4Hb-TaS2 (space group P63/mmc), Au substituting for Ta (site 1 of 2), 1 in 12 by MACE-MPA-0 (machine-learned potential) (remark: doubtful: it includes the strain energy of another functional's geometry) => substitution energy 4.41 eV
Sc5InSi2 (space group I4/mcm) by DFT-r2SCAN => mean Bader basin volume (Sc) 13.8 Å³, mean Bader basin volume (In) 42.0 Å³, mean Bader basin volume (Si) 28.8 Å³
Rh6SnSb (rhodium tin antimonide) (space group No. 225) by DFT-r2SCAN => shear modulus 98.3 GPa, Young's modulus 257 GPa, Poisson ratio 0.31, density 11.8 g/cm³, hydrostatic bulk modulus 224 GPa, universal anisotropy index 0.39
LiAm2O3 (lithium americium oxide) (space group No. 71) by DFT-r2SCAN => unscreened plasma energy of free electrons 1.23 eV, least unscreened plasma energy over polarisations 0.79 eV, sunlight absorbed by an opaque piece 75 %, daylight through a 10 nm film 73 %, mean interband ε2 from 800 to 2500 nm 9.1
Cs2TlUI8 (cesium thallium uranium iodide) (space group No. 2) by r²SCAN+U => volume 52.4 Å³/atom
Ti-Ta-Mo compound TiTaMo3 (space group No. 42), (0 1 0) surface, 6.8 Å film by DFT-r2SCAN => calculated band gap 0.00 eV
W2CrTe4Se2 (space group P3m1), spins ferromagnetic by rev-vdW-DF2 => volume 24.5 Å³/atom
Na14Cd2O9 (space group P-3) by DFT-r2SCAN => isochoric specific heat at 298 K 0.796 J/(g K)
NaH6TeO6F (space group No. 146) by r²SCAN+rVV10 => field gradient Vzz (F) -4.59 ×10²¹ V/m², field gradient's asymmetry (F) 0.00
Cs2RaNb2O7 (cesium radium niobium oxide) (space group No. 12) by r²SCAN shifted to the HSE06 gap => refractive index at 589 nm (nearly perpendicular to the bc plane) 2.03, refractive index at 589 nm (along b) 2.10, refractive index at 589 nm (at 9° from c) 2.16
Fe2AsS3 (space group Pm) by DFT-r2SCAN => volume 14.2 Å³/atom
amorphous Hf51Al24Sr16Ti9 oxide by r²SCAN with HSE06's shift (remark: a learned potential made the glass) => calculated Tauc gap 4.750 eV, refractive index at 633 nm 1.959
Y (space group Fmm2) by DFT-r2SCAN => states at the Fermi level per eV per atom of its element (Y 4d) 0.94
Ca3LaNiTi2N6 (space group No. 107) by DFT-r2SCAN => formation energy -1.39 eV/atom
Sr2CuFeO3S (space group P4/nmm) by MGGAC => calculated band gap 0.00 eV
Tm-Os compound TmOs2 (space group No. 194) by DFT-r2SCAN => colour CIELAB (L*) 83, colour CIELAB (a*) 0.00, colour CIELAB (b*) 5, colour CIELAB (C*) 5